Simulation summary

- NbNiPd (Cmcm): r2SCAN Bader partial charge averaged over Nb sites 1.11 e, Bader partial charge averaged over Ni sites -0.58 e, Bader partial charge averaged over Pd sites -0.53 e
- Nb3N2 (R-3c): r2SCAN Bader partial charge averaged over Nb sites 1.16 e, Bader partial charge averaged over N sites -1.74 e
- C14H13IN2O3 (P-1): r2SCAN+rVV10 Bader partial charge averaged over C sites 0.17 e, Bader partial charge averaged over H sites 0.07 e, Bader partial charge averaged over O sites -0.96 e, Bader partial charge averaged over N sites -0.29 e, Bader partial charge averaged over I sites 0.18 e
- MnAu6Zn2 (C2/c): r2SCAN Bader partial charge averaged over Mn sites 1.06 e, Bader partial charge averaged over Au sites -0.40 e, Bader partial charge averaged over Zn sites 0.66 e
- diphosphorus trioxide (P2_1/c): r2SCAN+rVV10 Bader partial charge averaged over P sites 2.34 e, Bader partial charge averaged over O sites -1.56 e
- NaMgAl(SO4)3 (R3c): r2SCAN Bader partial charge averaged over Na sites 0.91 e, Bader partial charge averaged over Mg sites 1.79 e, Bader partial charge averaged over Al sites 2.64 e, Bader partial charge averaged over S sites 4.17 e, Bader partial charge averaged over O sites -1.49 e
- CaAgBiTe3 (P2_1/m): r2SCAN+rVV10 Bader partial charge averaged over Ag sites 0.03 e, Bader partial charge averaged over Ca sites 1.48 e, Bader partial charge averaged over Bi sites 0.88 e, Bader partial charge averaged over Te sites -0.80 e
- SrCoZr2N4 (Cmcm): r2SCAN Bader partial charge averaged over Sr sites 1.48 e, Bader partial charge averaged over Co sites 0.88 e, Bader partial charge averaged over Zr sites 2.29 e, Bader partial charge averaged over N sites -1.73 e